Computed values

r²SCAN predicts that half-Heusler VNiAs (remark: another spin order may be lower) has a total magnetic moment per formula unit of 2.00 μB.
GGA-PBEsol predicts that HfIr5Ga2 (I4/mmm) has a total spin moment per formula unit of 0.00 μB.
GGA-PBEsol predicts that YTiPdCu (F4̄3m) (remark: another spin order may be lower) has a magnetic moment of 0.73 μB/formula unit.
vdW-DF3-opt2 predicts that 3R-zirconium dichloride has a net magnetic moment per f.u. of 0.00 μ_B.
r2SCAN+rVV10 predicts that Ba₈PdO₂ (C2/m) has a total magnetic moment per formula unit of 0.67 μB.
r²SCAN gives MgAlF6 (Fm-3m) a total magnetic moment of 1.00 μB per formula unit.
r2SCAN+rVV10 gives Cs₃Ag₂F₆ (C2/c) (remark: the magnetic order is undecided) a total spin moment of 1.00 μB per formula unit.
r²SCAN predicts that LiFeCl4 (I-4) (remark: another spin order may be lower) has a total magnetic moment of 5.00 μB/formula unit.
GGA-PBEsol predicts that Ni₄Nb₂O₉ (Pbcn) has a total magnetic moment of 0.00 μB/formula unit.
GGA-PBE gives TiNb₂Sn (Ama2) a total spin moment of 0.00 μB per formula unit.
r²SCAN gives BaCoO₂H (P4/mmm) (remark: another spin order may be lower) a net magnetic moment per f.u. of 2.67 μ_B.
r²SCAN predicts that MgAuGa (P6̄2m) has a magnetic moment per formula unit of 0.00 μB.